First-principles data

- Ti4RuPd (space group P4/mmm), -3% biaxial strain in the (001) plane, other dimensions held: HSE min. optical phonon freq. at Γ (imag. as negative) 115.3 cm^-1
- Pb₄SeTe₃ (space group Pmmm): GGA-PBEsol min. optical phonon freq. at Γ (imag. as negative) -36.18 cm^-1
- Ge₄IrNi (space group P4/mmm): r²SCAN min. optical phonon freq. at Γ (imag. as negative) 98.41 cm^-1
- Nb2MnVPt4 (space group Cmmm): HSE min. optical phonon freq. at Γ (imag. as negative) 94.51 cm^-1
- Cu₂Na₂Se₄Zr (space group C2/m): r²SCAN min. optical phonon freq. at Γ (imag. as negative) 45.29 cm^-1
- Cs₂H₄Mg (space group I4/mmm), uniaxially strained by +1.6% along [100]: HSE min. optical phonon freq. at Γ (imag. as negative) 59.90 cm^-1
- LaLi₄Rh₂ (space group I4/mmm): GGA-PBEsol min. optical phonon freq. at Γ (imag. as negative) -39.20 cm^-1
- caesium tetrachlorozincate (Cs₂ZnCl₄) (space group I4/mmm): r²SCAN min. optical phonon freq. at Γ (imag. as negative) -39.90 cm^-1, mean high-frequency relative permittivity 2.832, long-wavelength refractive index n∞ averaged over polarisation directions 1.683, extraordinary minus ordinary refractive index -0.041 [observed: Cs2ZnCl4 (Pnma): refractive index = 1.589 (at 589 nm, least principal value)]
- BaBi₂CaZn (space group Cmc2₁), (001) biaxial strain, ε = +0.5%: r²SCAN min. optical phonon freq. at Γ (imag. as negative) 42.40 cm^-1
- Ga₂MgN₄Si (space group I4̄2m), (001) biaxial strain, ε = +1.5%: r²SCAN min. optical phonon freq. at Γ (imag. as negative) 211.7 cm^-1, isotropic average of the lattice thermal conductivity tensor at 300 K 73.78 W/m·K, lattice thermal conductivity perpendicular to the c axis at 300 K 76.15 W/m·K, c-axis phonon thermal conductivity κph at T = 300 K 69.04 W/m·K, orientation-averaged phonon thermal conductivity at 300 K for isotopically pure material 78.51 W/m·K
- CoIn₂Ni₂ (space group I4mm): PET-OMat-S (machine-learned potential) min. optical phonon freq. at Γ (imag. as negative) 96.28 cm^-1
- Br₂ClSi (space group C2/m), under 0.5 GPa: BEEF-vdW min. optical phonon freq. at Γ (imag. as negative) 18.79 cm^-1
- CdO₆SnTe (space group P312): GGA-PBEsol min. optical phonon freq. at Γ (imag. as negative) 104.1 cm^-1, mean high-frequency relative permittivity 4.349, long-wavelength refractive index n∞ averaged over polarisation directions 2.086, extraordinary minus ordinary refractive index -0.152
- In3AlN3Sb (space group Cm): GGA-PBEsol min. optical phonon freq. at Γ (imag. as negative) 71.96 cm^-1
- Ga₅InN₅Sb (space group P3m1): r²SCAN min. optical phonon freq. at Γ (imag. as negative) 27.64 cm^-1
- Ga₂GeMgN₄ (space group I4̄2m), uniaxially strained by -1% along [001]: GGA-PBEsol min. optical phonon freq. at Γ (imag. as negative) 202.1 cm^-1